DFT results

We ran HSE06 on a (100) slab of NaAgF4 (I4/mcm) (outermost layer 2 F, subsurface NaAg, from the bulk band edges) and found that its surface electron affinity is 6.8 eV.